Np$_{3}$InK$_{4}$Se$_{8}$ in R-3m, No. 166; r2SCAN+rVV10; magnitude of the spin contribution to the neptunium magnetic moment in the presence of SOC 3.53 μ_B; net spin moment μ$_{S}$ from a spin-orbit calculation 11.55 μB per formula unit
NiWO$_{4}$ (nickel tungstate) in P2/c, No. 13; hybrid DFT (HSE06); mean free path above which phonons carry half of the heat at room temperature (Boltzmann transport, HSE06) 30.4 nm; Γ$_{4ph}$/Γ$_{total}$ of heat-carrying modes (300 K, BTE, HSE06) 3.8 %; relative increase in HSE06 κ$_{ph}$ at room temperature with all elements monoisotopic 0.76 %
Ag$_{5}$Sc$_{4}$La in P4/mmm, No. 123; DFT (r2SCAN); imaginary dielectric function ε$_{2}$ (interband only) at 3 eV 8.0; imaginary dielectric function ε$_{2}$ (interband only) at 5 eV 5.6
Al$_{4}$InBP$_{6}$ in P3m1, No. 156; hybrid DFT (HSE06); computed lowest direct band-gap energy E$_{dir}$ 1.050 eV
ZnMg$_{2}$O$_{3}$ in Immm, No. 71; DFT (r2SCAN); shear modulus G 110 GPa; Young's modulus 274 GPa
amorphous HfO$_{2}$–Al$_{3}$Os interface; DFT (r2SCAN) (remark: a learned potential made the glass); Φ$_{m}$,vac (separated metal slab) 4.062 eV; work of separation with slabs frozen at the interface geometry 2.203 J/m²
Na2LiPuBr6 in R3; r2SCAN+rVV10; volume 29.2 Å³/atom
A15 V3Pt in Pm-3n; DFT (PBEsol); frequency of the lowest Γ-point optical mode (negative values denote imaginary frequencies) 92.64 1/cm
ScCd$_{2}$CsBr$_{8}$ in C2/m, No. 12; r2SCAN+rVV10 shifted to the HSE06 gap; long-wavelength index of refraction 1.87; ε$_{∞}$ 3.51; refractive index n (λ = 589 nm) 1.93; long-wavelength birefringence 0.049; Δn(589 nm) 0.050; V-number 22
YIrGe2 in Immm; DFT (r2SCAN); ρλ product along the least favorable axis 53.0 ×10⁻¹⁶ Ω m²
GdAl0.5Ga0.5O3 in Pnma, random alloy; DFT (r2SCAN); formation energy -3.25 eV/atom
In$_{2}$PdK$_{3}$O$_{6}$ in C2/m, No. 12; r2SCAN shifted to the HSE06 gap; long-wavelength index of refraction 2.03; ε$_{∞}$ 4.14; refractive index n (λ = 589 nm) 2.13; long-wavelength birefringence 0.171; Δn(589 nm) 0.214; direct absorption onset at α = 1 μm⁻¹ 2.61 eV